Q: What does HSEsol+SOC give for V2CSi (Pmn21)?
A: The density of states N(E) averaged over approximately E_F ± 0.2 eV is 0.283 states/eV per atom.

Q: What does DFT-r2SCAN give for Al₃Fe₃Mn₂ (Immm)?
A: The formation energy is 0.00 eV per atom.

Q: What does DFT-r2SCAN give for Au₁₂CrZn₃ (P4/mmm)?
A: The mean Bader atomic volume of chromium is 11.4 Å³, the mean Bader atomic volume of gold is 18.5 Å³ and the mean Bader atomic volume of zinc is 11.6 Å³.

Q: What does DFT-HSE06 give for Cu2MnHfS4 (I-42m)?
A: The V/N is 20.8 Å³/atom.

Task: estimate the r²SCAN and HSE06 result for CaGd₂O₄ (Fd-3m).
Answer: high-frequency relative permittivity 3.42, ionic dielectric constant ε_ion 11.0, n 1.85, optical anisotropy Δn 0.000, R (below E_g) 0.089 and electronic dipole polarizability 12.3 Å³ per formula unit

Q: What does r²SCAN with HSE06 band edges give for interstitial H in Li8TaNb7O24 (R3) (in the growth that favours it most)?
A: The formation energy in the +1 charge state with the Fermi level at the valence band maximum is -2.57 eV, the formation energy in the 0 charge state with the Fermi level at the valence band maximum is 1.73 eV and the formation energy in the -1 charge state with the Fermi level at the valence band maximum is 6.31 eV.

Task: estimate the DFT-r2SCAN result for RbCmP₄O₁₂ (C2/c).
Answer: theoretical E_g (with SOC) 3.93 eV

Task: estimate the DFT-HSE06 result for a (100)-oriented surface of Cl₄STl₆ (P4/mnc) (terminated by a half-occupied layer of Tl₂S, with Tl beneath, from the bulk band edges).
Answer: surface IP 4.92 eV

Task: estimate the DFT-r2SCAN result for Ge(Al)⁰ in Al₃GeIrSnY₃ (P3) (calculated in a cell of 27 atoms).
Answer: average outward breathing displacement of the defect's nearest neighbours 0.060 Å and displacement d_max of the most displaced host atom 0.135 Å

Q: What does DFT-r2SCAN give for PRh₅Ti₂ (Pbam)?
A: The ω_p is 0.91 eV, the √⟨v_F²⟩ is 2.27 ×10⁵ m/s, the resistivity–mean free path product (ρλ) is 159 ×10⁻¹⁶ Ω m², the ħω_p,min is 0.70 eV, the Drude plasma energy (maximum over directions) is 1.10 eV and the ρλ product along the best axis is 124 ×10⁻¹⁶ Ω m².

Task: estimate the r²SCAN+SOC result for Al₆CrZr (P4/mmm).
Answer: orbital magnetic moment of zirconium with spins along c -0.001 μB

Q: What does r²SCAN+U give for Cl₇K₃Ni₂ (I4/mmm)?
A: The electron DOS effective mass is 4.7 m0, the effective density of states for electrons at T = 300 K is 2.5e+20 cm⁻³, the separation between the lowest conduction band and the next one of the same spin is 0.00 eV, the m_h* is 5.1 m0, the m_h* (DOS) is 8.3 m0 and the N_v at 300 K is 5.9e+20 cm⁻³.